When Rb₃TeS₂ in P6̄2m is calculated with r2SCAN+rVV10, the me* along c is 0.071 m_0.